Simulation summary

Compound, Symmetry, Theory, Result
MgAl2Se2S2, C2, DFT (LDA), unit cell volume 313.4 Å³; number of formula units Z 2
SbInSe2Te, Cm, rVV10, unit cell volume 587.6 Å³; number of formula units Z 4
CaLaSi2, Amm2, SCAN, unit cell volume 196.4 Å³; number of atoms in the cell 8
Ga2AsSb, Cm, DFT-PBEsol, unit cell volume 409.7 Å³; number of formula units Z 4; volume per atom 25.60 Å³